First-principles data

At the DFT (r2SCAN) level, Ce3 O8 Sn1 in Pm-3m, #221 (remark: doubtful: the cell and its end members may not have kept one structure) shows a mixing enthalpy with respect to Fm-3m CeO2 and Fm-3m SnO2 of 90.22 meV per atom.